Simulation summary

Ni2Pt (Cmcm, No. 63) was studied in r2SCAN meta-GGA, where its real part of the dielectric function at 633 nm equals -15 and its imaginary permittivity ε″ at 633 nm equals 25.
Within r2SCAN with HSE06 band edges, O vacancy in ZnC2O4 (P21/c) (site 4e at 0.36 0.71 0.64) (remark: further charges may be stable) is found to have a ZPL (e⁻ capture at q = +2) of 3.10 eV, a lattice relaxation energy for electron capture by the +2 charge state of 1.85 eV, a mean phonon energy E_ph for capture of an electron by the +2 charge state of 86 meV, a classical activation energy for non-radiative electron capture by a centre of charge +2 of 0.21 eV, a free-to-bound emission peak (radiative electron capture, initial q = +2) of 1.25 eV and a free-to-bound emission linewidth at 300 K (electron capture in charge state +2) of 0.97 eV.